DFT results

At the r2SCAN meta-GGA level, La2MgIr2Al (Ibam) shows a hull distance of 36 meV atom⁻¹, a cohesive energy (E_coh) of 5.30 eV per atom, a DOS at E_F of 0.62 per eV per atom, a γ_band of 8.76 mJ/(mol K²), a volumetric mass density of 8.96 g/cm³ and a spin-orbit-corrected formation energy per atom of -0.720 eV per atom.

At the r2SCAN meta-GGA level, CaLa3Ir8 (No. 160) shows a hull distance of 5 meV atom⁻¹, a cohesive energy (E_coh) of 6.62 eV per atom, a DOS at E_F of 0.82 per eV per atom, a γ_band of 23.2 mJ/(mol K²), a volumetric mass density of 14.7 g/cm³ and a spin-orbit-corrected formation energy per atom of -0.717 eV per atom.